First-principles data

Crystal; Symmetry; Functional; Remark; Result
Mn5In3O14; P31m; PBE+U; -; "unit cell volume 308.4 Å³; number of formula units Z 1; volume per atom 14.02 Å³"
Ba2CaSbBr2Cl; P4/mmm; PET-OMAD-S (machine-learned potential); -; "unit cell volume 271.6 Å³; number of formula units Z 1; volume per atom 38.80 Å³"
MnIr3; P63/mmc; PBEsol; not the ground state; "unit cell volume 106.9 Å³; number of atoms in the cell 8; volume per atom 13.37 Å³"
BiY2FeO6; R3; HSE06; not the ground state; unit cell volume (hexagonal axes, 30 atoms) 415.8 Å³
SrTiGeO5; P21/c; r2SCAN; -; "unit cell volume 409.3 Å³; number of formula units Z 4; volume per atom 12.79 Å³"
LaMg2Ir3; P6/mmm; PBE; -; unit cell volume (6 atoms) 113.1 Å³
CsYZnTe3; Cmcm; r2SCAN+rVV10; -; "unit cell volume (24 atoms) 853.7 Å³; volume per atom 35.57 Å³"
sodium tetrathiotantalate; P-421c; PBE; -; "unit cell volume 381.1 Å³; number of formula units Z 2"